compound  space group  functional  remark  magnetic moment [μB per formula unit]
monoclinic KClO4  P21/m  PBE  -  0.00
monoclinic BaSr2Nb6F20  Cc  r²SCAN  -  0.00
orthorhombic Li4IrGe  Immm  r²SCAN  -  0.00
MnSi2  Fm-3m  LDA  -  0.00
orthorhombic Mn2Fe2PtNi  Amm2  HSE12s  another spin order may be lower  15.23
cubic MnMo2O4  Fd-3m  r2SCAN+U+rVV10  -  0.00
monoclinic LiCrHB2O6  C2/c  r2SCAN+U  -  2.00
tetragonal NaLaVO4  P4/nmm  optB88-vdW  not the ground state  0.92
ZnLa2MnO6  R-3  r²SCAN  other calculations of this phase find no net moment  3.0
tetragonal Nb2Te  P4/mmm  LDA  -  0.00
monoclinic Gd2Ni2O5  P21/c  r2SCAN+U  the magnetic order is undecided  3.50
orthorhombic Li2CdSnS4  Pmn21  HSEsol  -  0.00